First-principles data

Calculations on cubic gadolinium oxide (110) covered by cubic YMg(110) with r²SCAN+rVV10 yield a minimum atom–atom distance between film and substrate of 2.16 angstrom and an interface dipole Δ of 2.50 eV.
With r²SCAN+rVV10, we obtain for monoclinic tricalcium tungstate (010) covered by cubic platinum(110) a minimum atom–atom distance between film and substrate of 2.00 angstrom and an interface dipole Δ of 1.03 eV.
Calculations on P-3m1 NiTe2(0001) on P-3m1 MgI2(0001) with r²SCAN+rVV10 yield a minimum atom–atom distance between film and substrate of 3.87 angstrom and an interface dipole Δ of 0.224 eV.
Calculations on hexagonal tungsten disulfide (0001) covered by orthorhombic copper monotelluride (001) with r²SCAN+rVV10 yield a minimum atom–atom distance between film and substrate of 3.57 angstrom and an interface dipole Δ of -0.194 eV.
With r²SCAN+rVV10, we obtain for cubic boron arsenide (110) covered by tetragonal PZT 50/50 (100) [perovskite (110)] a minimum atom–atom distance between film and substrate of 1.43 angstrom.
Calculations on orthorhombic RuAl2(001) covered by cubic SiC2N4(111) with r²SCAN+rVV10 yield a minimum atom–atom distance between film and substrate of 2.01 angstrom and an interface dipole Δ of -0.340 eV.
With r²SCAN+rVV10, we obtain for P6/mmm SrPd5(10-10) on I-42m Cu2ZnSiTe4(001) a minimum atom–atom distance between film and substrate of 2.34 angstrom and an interface dipole Δ of 0.846 eV.
With r²SCAN+rVV10, we obtain for cubic palladium(100) covered by orthorhombic YGe3(010) a minimum atom–atom distance between film and substrate of 2.55 angstrom and a junction contact potential of -0.0303 eV.
With r²SCAN+rVV10, we obtain for P63/mmc Ti2AlN(0001) on Fd-3m MgAl2O4(111) a minimum atom–atom distance between film and substrate of 2.12 angstrom.
Calculations on tetragonal bismuth oxyiodide (001) covered by cubic LaPt2(100) with r²SCAN+rVV10 yield a minimum atom–atom distance between film and substrate of 3.30 angstrom.
With r²SCAN+rVV10, we obtain for cubic gallium arsenide (110) covered by cubic palladium(110) a minimum atom–atom distance between film and substrate of 2.43 angstrom and an interface dipole Δ of 0.15 eV.
Calculations on Pm-3m CoAl(110) on P-31m Li2ZrF6(10-10) with r²SCAN+rVV10 yield a minimum atom–atom distance between film and substrate of 2.66 angstrom and an interface dipole Δ of 0.68 eV.
With r²SCAN+rVV10, we obtain for tetragonal barium triselenide (100) covered by orthorhombic titanium monosilicide (001) a minimum atom–atom distance between film and substrate of 2.32 angstrom and an interface dipole Δ of -0.77 eV.
With r²SCAN+rVV10, we obtain for P-6m2 WN(10-10) on Pna21 ZnCl2(010) a minimum atom–atom distance between film and substrate of 2.05 angstrom and an interface dipole Δ of -1.26 eV.
Calculations on tetragonal InGaSb2(001) [zincblende (100)] covered by tetragonal yttrium disilicide (001) with r²SCAN+rVV10 yield a minimum atom–atom distance between film and substrate of 2.45 angstrom and an interface dipole Δ of 0.22 eV.
Calculations on cubic germanium telluride (100) covered by cubic TiW(100) [bcc (100)] with r²SCAN+rVV10 yield a minimum atom–atom distance between film and substrate of 2.45 angstrom and an interface dipole Δ of -0.75 eV.